DFT results

Calculations on a (131)-oriented surface of LaPdGe2 (Cmcm, No. 63) (Pd-terminated, with Ge beneath) with r2SCAN yield an outer atoms move out from slab middle (Pd) of -0.47 Å.
Calculations on NiBe3 (P21/m, No. 11) with r2SCAN yield a magnetic moment of 0.00 μB per atom.
With HSE06, we obtain for MgTe2 (Pnnm, No. 58) (temperature: 300) a lattice thermal conductivity along c at 300 K by the Boltzmann equation in HSE06 of 5.02 W/(m K).
With r2SCAN, we obtain for Na2MnPuS4 (P2/m, No. 10) a sizes of spin moments (with spin-orbit coupling, Mn) of 4.36 μB and a sizes of spin moments (with spin-orbit coupling, Pu) of 3.81 μB.
Calculations on Pd5Te2 (C2/m, No. 12) with r2SCAN yield a least plasma energy over polarisations of 3.09 eV, a ratio of the second-greatest to the greatest of the three principal plasma energies of 0.94 and a mean ε2 of the transitions between bands from 800 to 2500 nm of 37.7.
With r2SCAN with spin–orbit coupling, we obtain for holes in Rb2(H3PO4)(SeO4) (Pc) (remark: The holes are so heavy that they may hop rather than move in bands, which the calculation assumes) a Seebeck coefficient at 900 K (doping 1e+18 per cm³) of 823 μV/K, a Seebeck coefficient at 900 K (doping 1e+19 per cm³) of 624 μV/K, a Seebeck coefficient at 900 K (doping 1e+20 per cm³) of 426 μV/K and a Seebeck coefficient at 900 K (doping 1e+21 per cm³) of 227 μV/K.
Calculations on Pb3CdTe4 (Pmmm) with AM05 yield a formation energy of -0.33 eV per atom.
With r2SCANh, we obtain for TiPoO4 (Cmc21, No. 36) a static dielectric constant of 39.5.
With r2SCAN, we obtain for substitutional phosphorus on the sulfur site (P_S) (site 1 of 3) in wurtzstannite Cu2ZnGeS4 (substituted fraction x = 1/16) a lattice constant a of 7.380 Å, a lattice constant b of 6.504 Å, a lattice constant c of 6.189 Å, a mean distance from the doped site to its 4 nearest neighbours of 2.253 Å and a change in volume per atom of 0.200 %.
Calculations on a (110)-oriented surface of MgHfRhIr (F-43m, No. 216) (MgHfRhIr-terminated, with MgHfRhIr beneath) with r2SCAN yield a work function of 4.34 eV.
Calculations on alpha-BeH2 with Boltzmann equation in r2SCAN yield a share of the lattice thermal conductivity that is tunnelling between modes in r2SCAN at 300 K of 3.67 %, a ratio of the best direction's lattice thermal conductivity to the worst's at 300 K by the Boltzmann equation in r2SCAN of 1.65, a lattice thermal conductivity in its worst direction at 300 K by the Boltzmann equation in r2SCAN of 11.11 W/(m K), a mean width of the phonons, as a share of their frequency, in r2SCAN at 300 K of 2.5 % and a mean lattice thermal conductivity at 300 K by the Boltzmann equation in r2SCAN of 15.28 W/(m K).
With r2SCAN, we obtain for ordered Ba0.5Ca0.5O (Pnma, No. 62) an electron Frohlich coupling of 2.89, an electron polaron binding of 160 meV, an electron polaron mass of 1.4 m_e, a hole Frohlich coupling of 4.46, a hole polaron binding of 251 meV and a mean longitudinal polar phonon of 53 meV.
With r2SCAN+rVV10, we obtain for SrHg2Cl6 (C2/m, No. 12) an electron mass (at 4° from the normal to the bc plane) of 0.41 m_e, an electron mass (along b) of 0.45 m_e and an electron mass (at 4° from c) of 0.75 m_e.
With r2SCAN, we obtain for Sr2Al2O5 (Ima2, No. 46) an electronic permittivity of 3.29, an ionic permittivity of 11.3, a refractive index of 1.81, a birefringence of 0.022, a reflectance below the gap of 0.084 and an electronic polarisability of 11.6 Å³ per formula unit.
Calculations on Rb2AcYS4 (P2/m, No. 10) with PET-MAD-S 1.6 (machine-learned potential) yield a formation energy of -2.17 eV per atom.
With r2SCAN, we obtain for YbSi3 (I4/mmm, No. 139) a nearest neighbours (Si–Si) of 2.42 Å and a nearest neighbours (Yb–Si) of 2.94 Å.
Calculations on Zr4RhFe (I422, No. 97) with PET-OMat-S (machine-learned potential) yield a formation energy of -0.34 eV per atom.
Calculations on monoclinic HfTe3 (001) on top of rhombohedral CdCl2 (0001) with r2SCAN+rVV10 yield a shortest distance across of 3.71 Å and an interface dipole of 0.0522 eV.
Calculations on Fe2Co8Ni (C2/m, No. 12) with r2SCAN yield a mean Bader charge (Fe) of 0.20 e, a mean Bader charge (Co) of -0.03 e and a mean Bader charge (Ni) of -0.18 e.
With PBEsol, we obtain for ordered SnSe0.75Te0.25 (R-3m, No. 166) (+1.5% equibiaxial strain in (0001), other strain components zero) a lowest optical phonon at the zone centre (negative if imaginary) of -30.00 cm⁻¹.
With HSE06, we obtain for Ga4AlBN6 (R3, No. 146) a calculated smallest direct gap of 4.073 eV.
Calculations on KNb0.25Sb0.75O3/PbSn0.5Ti0.5O3 on SrTiO3(001) with a dielectric-dependent hybrid with spin–orbit coupling yield a hole barrier from the first layer into the second of -1.492 eV, a calculated first layer's gap of 3.645 eV and a calculated second layer's gap of 3.077 eV.
With r2SCAN, we obtain for Pb2Cd3SeTe4 (I4mm, No. 107) (pressurized to 4.5 GPa) a density of states within about 0.2 eV of the Fermi level of 0.162 states/eV per atom.
With r2SCAN, we obtain for Zn3(AsO4)2 (P21/c) an electrons per atom (filled shells, Zn 3d) of 9.9, a band centre from the valence band top (filled shells, Zn 3d) of -3.99 eV, an electrons per atom (filled shells, As 4s) of 0.5, a band centre from the valence band top (filled shells, As 4s) of -8.82 eV, an electrons per atom (filled shells, As 4p) of 1.2 and a band centre from the valence band top (filled shells, As 4p) of -4.86 eV.
With r2SCAN+U, we obtain for MgMnGa2O6 (R3, No. 146) (T = 300 K) a lattice thermal conductivity within one 100 nm grain (a) of 6.7 W/(m K), a lattice thermal conductivity within one 100 nm grain (b) of 6.7 W/(m K) and a lattice thermal conductivity within one 100 nm grain (c) of 6.4 W/(m K).
With r2SCAN, we obtain for the (100) surface of Ba3Sc2O5F2 (I4/mmm) (ending in Ba3Sc2O5F2 over Ba3Sc2O5F2, from the bulk band edges) a surface electron affinity of -0.25 eV.
With r2SCAN+rVV10, we obtain for cubic TiRu (110) on top of cubic TaC (100), lattice match 2 a work of separation of 3.49 J/m², a shortest distance across of 2.24 Å and a contact potential of 1.02 eV.
Calculations on V(BF4)2 (C2/c, No. 15) with r2SCAN+U yield an electron effective mass of 8.50 electron masses.
Calculations on a neutral missing oxygen atom (v_O) (4-fold site) in FeBiO4 (Cmmm, No. 65) (24-atom supercell) with r2SCAN (remark: doubtful: the cell, or its vacuum, may be too small for this result) yield a mean outward shift of the defect site's first shell of neighbours of -0.268 Å.
With r2SCAN+rVV10, we obtain for orthorhombic Cu2SnTe3 (101) on top of fcc Co (111) a work of separation of 1.88 J/m², a shortest distance across of 2.46 Å and a contact potential of -0.78 eV.
With r2SCAN+rVV10, we obtain for Ag2MgCl6 (P21/c) a mean Bader charge (Ag) of 0.85 e, a mean Bader charge (Mg) of 1.74 e and a mean Bader charge (Cl) of -0.57 e.
With r2SCAN with spin–orbit coupling, we obtain for hole-type charge carriers in Zn2GeSiN4 (P21, No. 4) a Seebeck coefficient at 300 K (doping 1e+18 per cm³) of 696 μV/K, a Seebeck coefficient at 300 K (doping 1e+19 per cm³) of 499 μV/K, a Seebeck coefficient at 300 K (doping 1e+20 per cm³) of 310 μV/K and a Seebeck coefficient at 300 K (doping 1e+21 per cm³) of 154 μV/K.